DFT results

DFT (r2SCAN) predicts that paired Ca-on-Zn and Zn-on-Ca antisites in CaZn₂As₂ (space group P3̄m1) (charge: 0) has an energy to exchange two nearby atoms of 2.69 eV. r2SCAN+SOC gives positive charge carriers (holes) in double perovskite La₂MgHfO₆ a Seebeck coefficient at 600 K (doping 1e+18 per cm³) of 802 μV/K, a Seebeck coefficient at 600 K (doping 1e+19 per cm³) of 603 μV/K, a Seebeck coefficient at 600 K (doping 1e+20 per cm³) of 406 μV/K and a Seebeck coefficient at 600 K (doping 1e+21 per cm³) of 214 μV/K.